First-principles data

formula; space group; theory; result
B2TeS2; P-1; r²SCAN+rVV10; unit-cell volume (Z = 16) 1558 Å³
La3Au; P4/mmm, #123; r2SCAN; unit-cell volume (4 atoms) 127.2 Å³
BaSrRu4As4; P4/mmm, #123; r2SCAN; "unit-cell volume 206.6 Å³; number of formula units Z 1"
CuNiIn3; P3m1; r2SCAN; unit-cell volume (Z = 1) 91.23 Å³
LaCoPt; Imma; PBEsol; "unit-cell volume 242.8 Å³; number of formula units Z 4"
Al4NP3; R3m, #160; r²SCAN-L; "unit-cell volume (hexagonal axes) 423.9 Å³; number of atoms in the cell 24"
Tl2AgNpBr8; P2/m, #10; r²SCAN+U; "unit-cell volume 427.2 Å³; number of formula units Z 1"
LuScSe2; P4/mmm, #123; PBEsol; "unit-cell volume 82.43 Å³; number of atoms in the cell 4"
ZrCo2P2; P-3m1, #164; HSE06; "unit-cell volume 68.10 Å³; number of atoms in the cell 5; volume per atom 13.62 Å³"
Li2O (lithium oxide); Pnma, #62; PBEsol; "unit-cell volume 91.42 Å³; number of atoms in the cell 12"
MnNi2Pt3; Pmmm, #47; r2SCAN; "unit-cell volume 163.7 Å³; number of atoms in the cell 12"
tetragonal titanium hydride; -; PBE; "unit-cell volume 43.10 Å³; number of atoms in the cell 6"
Cu2SiS4; I-42m; r2SCAN; unit-cell volume (Z = 2) 264.9 Å³
Mg2MnN2; P-3m1, #164; r²SCAN+rVV10; unit-cell volume (10 atoms) 112.0 Å³
B2 YRh; -; LDA; unit-cell volume (2 atoms) 37.60 Å³
Cs2NpW3O12; R-3m, #166; r2SCAN; unit-cell volume (hexagonal axes, Z = 3) 889.9 Å³